First-principles data

r2SCAN+rVV10 run on Rb2Hg2PdBr4Cl4 (No. 12) finished: average Bader volume of Rb = 27.0 Å3, average Bader volume of Hg = 23.2 Å3, average Bader volume of Pd = 18.5 Å3, average Bader volume of Br = 35.0 Å3, average Bader volume of Cl = 28.5 Å3
r2SCAN run on Mg3TiPt12 (No. 123) finished: average Bader volume of Mg = 4.9 Å3, average Bader volume of Ti = 8.6 Å3, average Bader volume of Pt = 18.2 Å3
r2SCAN+U run on BaSr7Cu3Co5O24 (No. 8) finished: average Bader volume of Ba = 19.5 Å3, average Bader volume of Sr = 15.0 Å3, average Bader volume of Cu = 7.1 Å3, average Bader volume of Co = 6.8 Å3, average Bader volume of O = 11.5 Å3
r2SCAN run on ScFe2NiC (P4/mmm) finished: average Bader volume of Sc = 10.2 Å3, average Bader volume of Fe = 13.0 Å3, average Bader volume of Ni = 13.3 Å3, average Bader volume of C = 9.4 Å3
r2SCAN run on La2Pt6GaB (No. 107) finished: average Bader volume of La = 19.4 Å3, average Bader volume of Pt = 20.9 Å3, average Bader volume of Ga = 11.3 Å3, average Bader volume of B = 7.5 Å3
r2SCAN+rVV10 run on NbV2S6 (No. 12) finished: average Bader volume of Nb = 11.7 Å3, average Bader volume of V = 8.9 Å3, average Bader volume of S = 23.6 Å3
r2SCAN+rVV10 run on BaYGaS4 (No. 11) finished: average Bader volume of Ba = 26.7 Å3, average Bader volume of Y = 15.0 Å3, average Bader volume of Ga = 11.3 Å3, average Bader volume of S = 29.6 Å3
r2SCAN+rVV10 run on AgSnSeS (No. 99) finished: average Bader volume of Ag = 19.6 Å3, average Bader volume of Sn = 20.4 Å3, average Bader volume of Se = 27.0 Å3, average Bader volume of S = 24.6 Å3
r2SCAN+rVV10 run on Y8InSb3Te4 (No. 166) finished: average Bader volume of Y = 17.2 Å3, average Bader volume of In = 41.0 Å3, average Bader volume of Sb = 41.9 Å3, average Bader volume of Te = 41.9 Å3
r2SCAN run on Ni8Si2As (No. 12) finished: average Bader volume of Ni = 11.0 Å3, average Bader volume of Si = 10.0 Å3, average Bader volume of As = 14.2 Å3
r2SCAN+rVV10 run on γ-NaAsSe2 (No. 7) finished: average Bader volume of Na = 9.6 Å3, average Bader volume of As = 22.2 Å3, average Bader volume of Se = 35.2 Å3
r2SCAN+U+rVV10 run on HgVSbCl6 (No. 149) finished: average Bader volume of Hg = 45.1 Å3, average Bader volume of V = 9.4 Å3, average Bader volume of Sb = 18.4 Å3, average Bader volume of Cl = 30.5 Å3
r2SCAN+rVV10 run on Rb2PoS3 (No. 14) finished: average Bader volume of Rb = 29.1 Å3, average Bader volume of Po = 30.6 Å3, average Bader volume of S = 38.6 Å3
r2SCAN run on Sr2Pt4Sn3Sb (No. 115) finished: average Bader volume of Sr = 19.2 Å3, average Bader volume of Pt = 27.0 Å3, average Bader volume of Sn = 21.1 Å3, average Bader volume of Sb = 23.5 Å3
r2SCAN run on CaPdSn6 (No. 38) finished: average Bader volume of Ca = 15.5 Å3, average Bader volume of Pd = 21.5 Å3, average Bader volume of Sn = 28.3 Å3
r2SCAN run on Cs2BeO2 (No. 12) finished: average Bader volume of Cs = 36.1 Å3, average Bader volume of Be = 1.7 Å3, average Bader volume of O = 20.4 Å3
r2SCAN run on In8Se (No. 139) finished: average Bader volume of In = 26.5 Å3, average Bader volume of Se = 26.6 Å3
r2SCAN run on Al4Si2O8(OH)F3 (No. 7) finished: average Bader volume of Al = 3.1 Å3, average Bader volume of H = 1.8 Å3, average Bader volume of Si = 2.8 Å3, average Bader volume of O = 13.1 Å3, average Bader volume of F = 11.7 Å3
r2SCAN+U run on Fe2OCl2 (No. 70) finished: average Bader volume of Fe = 11.0 Å3, average Bader volume of O = 13.2 Å3, average Bader volume of Cl = 24.9 Å3
r2SCAN+rVV10 run on AgCd3Br8 (No. 12) finished: average Bader volume of Ag = 17.7 Å3, average Bader volume of Cd = 16.8 Å3, average Bader volume of Br = 33.8 Å3
r2SCAN run on Mn2IrSi (No. 216) finished: average Bader volume of Mn = 10.4 Å3, average Bader volume of Ir = 19.7 Å3, average Bader volume of Si = 12.6 Å3
r2SCAN+U run on Co2P5O15 (No. 13) finished: average Bader volume of Co = 8.5 Å3, average Bader volume of P = 2.8 Å3, average Bader volume of O = 15.5 Å3
r2SCAN run on Nb3Ni3Rh2 (No. 47) finished: average Bader volume of Nb = 13.3 Å3, average Bader volume of Ni = 12.5 Å3, average Bader volume of Rh = 17.0 Å3
r2SCAN run on monoclinic SrNb2O6 finished: average Bader volume of Sr = 16.5 Å3, average Bader volume of Nb = 9.2 Å3, average Bader volume of O = 14.1 Å3